Computed values

| Crystal | Space group | Functional | Result |
|---|---|---|---|
| Mg3Ir4Ga4 | #71 | r2SCAN | ρλ product along the least favorable axis 21.4 ×10⁻¹⁶ Ω m² |
| C10H26IKN2O6 | #2 | r2SCAN+rVV10 | elastic constant C24 -5.8 GPa; elastic constant C25 -0.8 GPa; elastic constant C26 -3.7 GPa; elastic constant C34 -2.1 GPa; elastic constant C35 -1.0 GPa; elastic constant C36 -1.5 GPa |